Simulation summary

Calculations on a sheet of NiNb2S4Se2 (space group C2/m) (1 layer) with r²SCAN+D3(BJ) yield a cleavage energy of 0.43 J/m2.

With HSE06+D3, we obtain for a two-dimensional structure of monoclinic ZrHfS2Se2 (space group P2_1/m) (2 layers) a cleavage energy of 0.25 J/m2.

With r²SCAN+D3(BJ), we obtain for a two-dimensional structure of monoclinic Sn3Zr2S7Se3 (space group Cm) (2 layers) a cleavage energy of 0.33 J/m2.

With HSE06+D3, we obtain for a sheet of PoHgSe2 (space group C2/m) (2 layers) a cleavage energy of 0.38 J/m2.

With PET-OMat-S+D3(BJ) (machine-learned potential), we obtain for a sheet of HfSn2S4Se2 (space group C2/m) (1 layer) a cleavage energy of 0.34 J/m2.

Calculations on a two-dimensional structure of triclinic AgNb2F12 (space group P-1) (2 layers) with r²SCAN+D3(BJ) yield a cleavage energy of 0.23 J/m2.

Calculations on a sheet of TiF (space group R-3m) (2 layers) with rVV10 yield a cleavage energy of 0.37 J/m2.

Calculations on a two-dimensional structure of monoclinic Mo2W3S7Se3 (space group Cm) (2 layers) with optB88-vdW yield a cleavage energy of 0.50 J/m2.

Calculations on a two-dimensional structure of monoclinic In2TeSe (space group Cm) (1 layer) with rVV10 yield a cleavage energy of 0.43 J/m2.

Calculations on a two-dimensional structure of monoclinic Co2TeO3Cl2 (space group P2_1/m) (1 layer) with rVV10 yield a cleavage energy of 0.76 J/m2.

Calculations on a two-dimensional structure of monoclinic TaHfS2Se2 (space group C2/m) (1 layer) with r²SCAN+D3(BJ) yield a cleavage energy of 0.40 J/m2.

With rVV10, we obtain for a sheet of Au2BrI (space group P42cm) (4 layers) a cleavage energy of 0.40 J/m2.

With rVV10, we obtain for a two-dimensional structure of monoclinic AsSe2 (space group C2/m) (1 layer) a cleavage energy of 0.43 J/m2.

Calculations on a sheet of HfPt2S6 (space group R-3) (2 layers) with rVV10 yield a cleavage energy of 0.42 J/m2.

With r²SCAN+D3(BJ), we obtain for a sheet of In7GaSe8 (space group Cm) (1 layer) a cleavage energy of 0.27 J/m2.

Calculations on a two-dimensional structure of monoclinic Zr2Se3Te (space group Cm) (1 layer) with HSE06+D3 yield a cleavage energy of 0.24 J/m2.

Calculations on a two-dimensional structure of monoclinic VHfS2Se2 (space group Pm) (1 layer) with r²SCAN+D3(BJ) yield a cleavage energy of 0.39 J/m2.

Calculations on a two-dimensional structure of trigonal GaInTe2 (space group P-3m1) (2 layers) with r²SCAN+D3(BJ) yield a cleavage energy of 0.24 J/m2.

With HSE06+D3, we obtain for a sheet of InGaSeTe (space group P63mc) (3 layers) a cleavage energy of 0.20 J/m2.

Calculations on a two-dimensional structure of triclinic GaS2 (space group P-1) (3 layers) with rVV10 yield a cleavage energy of 0.36 J/m2.

Calculations on a two-dimensional structure of monoclinic Ti2Hf3S4Se6 (space group Cm) (1 layer) with rVV10 yield a cleavage energy of 0.39 J/m2.

Calculations on a two-dimensional structure of 1T-hafnium ditelluride (3 layers) with rev-vdW-DF2 yield a cleavage energy of 0.37 J/m2.

Calculations on a sheet of ilmenite-type SnTiO3 (space group R-3) (1 layer) with rVV10 yield a cleavage energy of 0.33 J/m2.

With r²SCAN+rVV10, we obtain for a two-dimensional structure of rhombohedral MoCu2Br6 (space group R-3) (2 layers) a cleavage energy of 0.30 J/m2.